1. non-crystalline Ge$_{16}$Si$_{7}$As$_{9}$Se$_{68}$: r2SCAN+rVV10 (remark: a learned potential made the glass) mean Born charge (As) 1.44 e, mean Born charge (Ge) 2.34 e, mean Born charge (Se) -0.98 e, mean Born charge (Si) 2.34 e
2. amorphous H40Si30N20O10 at 2.102 g/cm³: r2SCAN+rVV10 (remark: a learned potential made the glass) mean Born charge (H) -0.38 e, mean Born charge (N) -2.24 e, mean Born charge (O) -1.90 e, mean Born charge (Si) 2.63 e
3. amorphous Sb40Se52Te8: r2SCAN+rVV10 (remark: a learned potential made the glass) mean Born charge (Sb) 3.22 e, mean Born charge (Se) -2.23 e, mean Born charge (Te) -1.84 e
4. non-crystalline Hf$_{0.7}$Al$_{0.25}$Si$_{0.05}$O$_{0.75}$N$_{0.75}$: r2SCAN+rVV10 (remark: a learned potential made the glass) mean Born charge (Al) 2.88 e, mean Born charge (Hf) 4.73 e, mean Born charge (N) -3.06 e, mean Born charge (O) -2.53 e, mean Born charge (Si) 3.35 e
5. non-crystalline (Bi$_{2}$O$_{3}$)$_{0.627}$(Al$_{2}$O$_{3}$)$_{0.191}$(SiO$_{2}$)$_{0.182}$: r2SCAN+rVV10 (remark: a learned potential made the glass) mean Born charge (Al) 2.90 e, mean Born charge (Bi) 3.89 e, mean Born charge (O) -2.35 e, mean Born charge (Si) 3.42 e
6. non-crystalline Al$_{0.78}$Si$_{0.22}$O$_{0.644}$N$_{0.644}$: r2SCAN+rVV10 (remark: a learned potential made the glass) mean Born charge (Al) 2.74 e, mean Born charge (N) -2.33 e, mean Born charge (O) -2.04 e, mean Born charge (Si) 3.11 e
7. amorphous Zn46Sn23In17W14 oxide: r2SCAN+rVV10 (remark: a learned potential made the glass) mean Born charge (In) 3.38 e, mean Born charge (O) -2.08 e, mean Born charge (Sn) 4.04 e, mean Born charge (W) 5.52 e, mean Born charge (Zn) 2.24 e
8. non-crystalline (In$_{2}$O$_{3}$)$_{0.449}$(ZnO)$_{0.362}$(SiO$_{2}$)$_{0.188}$: r2SCAN+rVV10 (remark: a learned potential made the glass) mean Born charge (In) 3.21 e, mean Born charge (O) -2.04 e, mean Born charge (Si) 3.26 e, mean Born charge (Zn) 2.12 e
9. amorphous Ge30Si28Se42: r2SCAN+rVV10 (remark: a learned potential made the glass) mean Born charge (Ge) 0.84 e, mean Born charge (Se) -1.62 e, mean Born charge (Si) 1.52 e
10. amorphous Al45Y24Si19Hf12 oxynitride with 19% N: r2SCAN+rVV10 (remark: a learned potential made the glass) mean Born charge (Al) 2.76 e, mean Born charge (Hf) 4.38 e, mean Born charge (N) -2.41 e, mean Born charge (O) -2.09 e, mean Born charge (Si) 3.17 e, mean Born charge (Y) 3.73 e
11. non-crystalline Hf$_{0.64}$Sr$_{0.22}$Sc$_{0.14}$O$_{1.286}$N$_{0.282}$: r2SCAN+rVV10 (remark: a learned potential made the glass) mean Born charge (Hf) 4.61 e, mean Born charge (N) -3.00 e, mean Born charge (O) -2.47 e, mean Born charge (Sc) 3.61 e, mean Born charge (Sr) 2.60 e
12. non-crystalline Si$_{0.72}$Al$_{0.28}$O$_{0.726}$N$_{0.756}$: r2SCAN+rVV10 (remark: a learned potential made the glass) mean Born charge (Al) 2.78 e, mean Born charge (N) -2.26 e, mean Born charge (O) -1.94 e, mean Born charge (Si) 3.24 e
13. amorphous Hf68Al20Zr12 oxynitride with 28% N: r2SCAN+rVV10 (remark: a learned potential made the glass) mean Born charge (Al) 3.02 e, mean Born charge (Hf) 4.84 e, mean Born charge (N) -3.12 e, mean Born charge (O) -2.52 e, mean Born charge (Zr) 4.97 e
14. non-crystalline (HfO$_{2}$)$_{0.667}$(Al$_{2}$O$_{3}$)$_{0.111}$(ZrO$_{2}$)$_{0.156}$(SiO$_{2}$)$_{0.067}$: r2SCAN+rVV10 (remark: a learned potential made the glass) mean Born charge (Al) 3.01 e, mean Born charge (Hf) 4.90 e, mean Born charge (O) -2.34 e, mean Born charge (Si) 3.54 e, mean Born charge (Zr) 5.02 e
15. non-crystalline (ZrO$_{2}$)$_{0.54}$(La$_{2}$O$_{3}$)$_{0.226}$(Al$_{2}$O$_{3}$)$_{0.182}$(Nb$_{2}$O$_{5}$)$_{0.051}$: r2SCAN+rVV10 (remark: a learned potential made the glass) mean Born charge (Al) 2.87 e, mean Born charge (La) 4.18 e, mean Born charge (Nb) 5.76 e, mean Born charge (O) -2.42 e, mean Born charge (Zr) 4.97 e
16. non-crystalline (ZnO)$_{0.54}$(GeO$_{2}$)$_{0.3}$(WO$_{3}$)$_{0.16}$: r2SCAN+rVV10 (remark: a learned potential made the glass) mean Born charge (Ge) 3.44 e, mean Born charge (O) -1.90 e, mean Born charge (W) 5.24 e, mean Born charge (Zn) 2.23 e
17. non-crystalline Sb$_{5}$Te$_{8}$Se$_{87}$: r2SCAN+rVV10 (remark: a learned potential made the glass) mean Born charge (Sb) 2.67 e, mean Born charge (Se) -0.23 e, mean Born charge (Te) 1.09 e
18. non-crystalline (ZnO)$_{0.53}$(SnO$_{2}$)$_{0.47}$: r2SCAN+rVV10 (remark: a learned potential made the glass) mean Born charge (O) -2.07 e, mean Born charge (Sn) 4.00 e, mean Born charge (Zn) 2.19 e
19. non-crystalline (SiO$_{2}$)$_{0.54}$(B$_{2}$O$_{3}$)$_{0.248}$(P$_{2}$O$_{5}$)$_{0.212}$: r2SCAN+rVV10 (remark: a learned potential made the glass) mean Born charge (B) 2.41 e, mean Born charge (O) -1.55 e, mean Born charge (P) 3.49 e, mean Born charge (Si) 3.34 e
20. non-crystalline (TiO$_{2}$)$_{0.63}$(Nb$_{2}$O$_{5}$)$_{0.219}$(Ta$_{2}$O$_{5}$)$_{0.151}$: r2SCAN+rVV10 (remark: a learned potential made the glass) mean Born charge (Nb) 6.40 e, mean Born charge (O) -2.61 e, mean Born charge (Ta) 6.74 e, mean Born charge (Ti) 5.26 e